Computed values

Within r²SCAN, Fe5Sn2Si (space group Cmmm) (remark: not the ground state; doubtful: it relaxed to a cell whose proportions differ from the given one's by over 8%) is found to have a magnetic moment of 9.65 μB per formula unit.